DFT results

A random mixed crystal of Mg0.109Pb0.891S (Fm-3m, no. 225) was studied in HSE06 hybrid DFT, where its calculated gap bowing equals 2.06 eV.
A random mixed crystal of Ca3Ge0.762Sn0.238O (Pm-3m, no. 221) was studied in HSE06 hybrid DFT, where its calculated gap bowing equals 0.01 eV.